Computed values

Crystal & Space group & Method & Electronic DOS at the Fermi energy [per eV per atom] \\
\hline
Sr$_3$Cu$_2$Ga$_4$ & C2/m & r2SCAN & 0.43 \\
Ti$_4$NbZn & C2/m & r2SCAN & 0.96 \\
LaPd$_6$Al$_4$ & P$\bar{6}$m2 & r2SCAN & 0.49 \\
Y$_4$AuTeS$_2$ & P2/m & r2SCAN & 0.48 \\